Calculated properties

crystal	symmetry	method	remark	result
Sc4Co6InGa	P-3m1	HSE06 hybrid DFT	doubtful: it relaxed to a cell whose proportions differ from the given one's by over 8%	unit cell volume (12 atoms) 192.3 Å³
Bi12TiO20	I23	r2SCAN meta-GGA	-	unit cell volume (Z = 2) 1067 Å³
cubic SrTiO3	Pm-3m	PET-OMat-S (machine-learned potential)	-	unit cell volume (Z = 1) 61.29 Å³
Zr3HfCu2	P4/mmm	optPBE-vdW	-	unit cell volume 116.1 Å³; number of formula units Z 1
TiMoN	P3m1	PET-OMat-S (machine-learned potential)	-	unit cell volume (Z = 1) 36.89 Å³
LaAuO2	P63/mmc	PET-MAD-S 1.6+D3(BJ) (machine-learned potential)	-	unit cell volume 153.0 Å³; number of atoms in the cell 8; volume per atom 19.12 Å³
NiPt3	P4/mmm	PET-OMat-S (machine-learned potential)	not the ground state	unit cell volume 57.78 Å³; number of formula units Z 1
Li2Ti3Pd2AuIn3	I-4m2	r2SCAN meta-GGA	-	unit cell volume (22 atoms) 378.6 Å³
MgPbS2	C2/m	HSE06 hybrid DFT	-	unit cell volume (Z = 6) 528.8 Å³
Ba2HfTiSe6	P-3m1	DFT (PBEsol)	-	unit cell volume 259.6 Å³; number of formula units Z 1
Zr4Al3C6	P63/mmc	r2SCAN meta-GGA	-	unit cell volume (Z = 2) 320.6 Å³
IrCu2Al3	P4/mmm	PET-OMAD-S (machine-learned potential)	-	unit cell volume 78.34 Å³; number of atoms in the cell 6; volume per atom 13.06 Å³
SrNi2Bi2	P21/m	r2SCAN meta-GGA	-	unit cell volume 226.1 Å³; number of formula units Z 2
Tl2TiF6	P-3m1	DFT (PBE)	-	unit cell volume 156.2 Å³; number of formula units Z 1
WPb2	P6422	CHGNet 0.3.0 (machine-learned potential)	-	unit cell volume (9 atoms) 213.5 Å³; volume per atom 23.72 Å³
Bi8TeSe3P2	Pm	GFN1-xTB (tight binding)	-	unit cell volume 377.6 Å³; number of formula units Z 1; volume per atom 26.97 Å³